According to DFT (r2SCAN), WPd2 (I4/mmm) has a shear modulus of 95.7 GPa, a Young's modulus of 252 GPa, a Poisson ratio of 0.32, a density of 14.6 g/cm³, a hydrostatic bulk modulus of 227 GPa and a universal anisotropy index of 0.87.
At the DFT (r2SCAN) level, Ta2BS (P63/mmc) shows a shear modulus of 130 GPa, a Young's modulus of 320 GPa, a Poisson ratio of 0.23, a density of 12 g/cm³, a hydrostatic bulk modulus of 201 GPa and a universal anisotropy index of 0.10.
At the DFT (r2SCAN) level, Co4Rh5Pt (Amm2, no. 38) shows a shear modulus of 90 GPa and a Young's modulus of 239 GPa.
At the DFT (r2SCAN) level, Hf3InC2 (P63/mmc, no. 194) shows a shear modulus of 119 GPa and a Young's modulus of 286 GPa.
According to DFT (r2SCAN), Sr2ZnZrS5 (Cmc21, no. 36) has a shear modulus of 30.1 GPa, a Young's modulus of 75.8 GPa, a Poisson ratio of 0.26, a density of 3.96 g/cm³, a hydrostatic bulk modulus of 51.3 GPa and a universal anisotropy index of 0.54.
According to DFT (r2SCAN), CrPdP (P-62m, no. 189) has a shear modulus of 55.8 GPa, a Young's modulus of 149 GPa, a Poisson ratio of 0.34, a density of 7.39 g/cm³, a hydrostatic bulk modulus of 151 GPa and a universal anisotropy index of 0.25.
At the DFT (r2SCAN) level, Sc2BiSe (I41/amd, no. 141) shows a shear modulus of 42 GPa and a Young's modulus of 105 GPa.
According to DFT (r2SCAN), Sr4NiZn3 (Pmm2) has a shear modulus of 12.1 GPa, a Young's modulus of 31.4 GPa, a Poisson ratio of 0.30, a density of 4.20 g/cm³, a hydrostatic bulk modulus of 25.7 GPa and a universal anisotropy index of 2.0.
According to DFT (r2SCAN), LaMgPdZn2 (Imm2, no. 44) has a shear modulus of 20.0 GPa, a Young's modulus of 54.8 GPa, a Poisson ratio of 0.37, a density of 6.46 g/cm³, a hydrostatic bulk modulus of 69.3 GPa and a universal anisotropy index of 1.4.
At the DFT (r2SCAN) level, Ru2GaGe (Fm-3m, no. 225) shows a shear modulus of 88.1 GPa, a Young's modulus of 235 GPa, a Poisson ratio of 0.33, a density of 10.6 g/cm³, a hydrostatic bulk modulus of 232 GPa and a universal anisotropy index of 0.40.
At the DFT (r2SCAN) level, Hf2ZrN4 (Cmcm, no. 63) shows a shear modulus of 139 GPa and a Young's modulus of 351 GPa.
At the r²SCAN+rVV10 level, SbS (P-3m1) shows a shear modulus of 18.8 GPa, a Young's modulus of 47.6 GPa, a Poisson ratio of 0.27, a density of 4.95 g/cm³, a hydrostatic bulk modulus of 26.5 GPa and a universal anisotropy index of 2.8.
At the DFT (r2SCAN) level, Y2Ir3PtSi4 (P-4m2, no. 115) shows a shear modulus of 73.7 GPa, a Young's modulus of 196 GPa, a Poisson ratio of 0.33, a density of 10.6 g/cm³, a hydrostatic bulk modulus of 188 GPa and a universal anisotropy index of 0.04.
At the DFT (r2SCAN) level, Sc5Ge2Sb2 (Cmce, no. 64) shows a shear modulus of 45.4 GPa, a Young's modulus of 114 GPa, a Poisson ratio of 0.25, a density of 5.15 g/cm³, a hydrostatic bulk modulus of 76.9 GPa and a universal anisotropy index of 0.36.
At the r²SCAN+rVV10 level, KAu8Ga14 (I4/mmm) shows a shear modulus of 16 GPa and a Young's modulus of 46 GPa.
At the DFT (r2SCAN) level, Si2C2H3Cl5 (P-1, no. 2) shows a shear modulus of 2 GPa and a Young's modulus of 6 GPa.
According to DFT (r2SCAN), Y2ReO5 (P4/n, no. 85) has a shear modulus of 70 GPa and a Young's modulus of 181 GPa.
According to DFT (r2SCAN), Au3As (Pmmn, no. 59) has a shear modulus of 18.9 GPa, a Young's modulus of 52.3 GPa, a Poisson ratio of 0.38, a density of 14.1 g/cm³, a hydrostatic bulk modulus of 66.8 GPa and a universal anisotropy index of 5.9.
According to DFT (r2SCAN), Sc5Fe2Bi (P4/mmm, no. 123) has a shear modulus of 41 GPa and a Young's modulus of 102 GPa.
At the DFT (r2SCAN) level, half-Heusler YPdSb shows a shear modulus of 48 GPa and a Young's modulus of 123 GPa.
At the DFT (r2SCAN) level, Mg4HgS5 (I4/m) shows a shear modulus of 46 GPa and a Young's modulus of 115 GPa.
At the DFT (r2SCAN) level, BaTa4O6 (P4/mmm, no. 123) shows a shear modulus of 135 GPa, a Young's modulus of 337 GPa, a Poisson ratio of 0.24, a density of 11.1 g/cm³, a hydrostatic bulk modulus of 217 GPa and a universal anisotropy index of 0.26.
At the DFT-PBEsol level, Fe3Al4Si (P4/mmm, no. 123) shows a shear modulus of 111 GPa and a Young's modulus of 275 GPa.
At the DFT (r2SCAN) level, Ba6IrGa2 (P-62m, no. 189) shows a shear modulus of 5 GPa and a Young's modulus of 15 GPa.